| Crystal | Symmetry | Functional | Reflectivity for light of wavelength 450 nm [%] | Reflectivity for light of wavelength 550 nm [%] | Reflectivity for light of wavelength 633 nm [%] | Reflectivity for light of wavelength 650 nm [%] |
|---|---|---|---|---|---|---|
| Mg5Au4Al4 | I4/m | r²SCAN | 75 | 76 | 77 | 76 |
| SrRhGe2 | Cmcm | r²SCAN | 39 | 47 | 56 | 58 |
| PuRuAsH2 | Cmcm, No. 63 | r²SCAN | 39 | 45 | 47 | 47 |
| Ca2PtGa7 | P-4m2 | r²SCAN | 61 | 61 | 60 | 60 |
| Y4S3 | R-3m | r²SCAN+rVV10 | 45 | 70 | 68 | 69 |
| TaNiS5 | Cmcm, No. 63 | r²SCAN+rVV10 | 38 | 48 | 46 | 45 |
| Zr4AuSnC2 | P-6m2, No. 187 | r²SCAN | 46 | 51 | 44 | 43 |
| SrPd12B6 | R-3m, No. 166 | r²SCAN | 49 | 52 | 53 | 53 |
| Ti5B6 | Cmmm, No. 65 | r²SCAN | 48 | 47 | 46 | 46 |
| Ti2PdPtZn4 | P-4m2, No. 115 | r²SCAN | 42 | 48 | 54 | 55 |
| NiCu2Ga8 | C2/m, No. 12 | r²SCAN | 73 | 76 | 77 | 78 |
| DyRuSi | Pnma, No. 62 | r²SCAN | 45 | 45 | 50 | 50 |
| Y2NiRu3 | R-3m, No. 166 | r²SCAN | 60 | 68 | 69 | 69 |
| La2Pd3AuGa4 | P-4m2, No. 115 | r²SCAN | 50 | 59 | 63 | 64 |
| Ca2ZnBiN | P4/mmm, No. 123 | r²SCAN | 42 | 38 | 35 | 34 |
| Rh4Zn3Ga | I4/mmm, No. 139 | r²SCAN | 50 | 49 | 46 | 47 |
| Pd12Cu3In | P4/mmm, No. 123 | r²SCAN | 62 | 65 | 68 | 68 |